First-principles data

formula  symmetry  method  vibrational entropy S_vib at T = 50 K [J/(mol K)]  vibrational entropy S_vib at T = 100 K [J/(mol K)]  vibrational entropy S_vib at T = 200 K [J/(mol K)]  vibrational entropy S_vib at T = 298 K [J/(mol K)]  vibrational entropy S_vib at T = 600 K [J/(mol K)]  vibrational entropy S_vib at T = 1000 K [J/(mol K)]
BaCuScSeS2  Cmcm  DFT (r2SCAN)  24.6  73.2  153.0  207.6  308.4  384.0
rhombohedral Ag2Mn(BO3)2  R-3  r²SCAN+U  21  63  142  208  356  484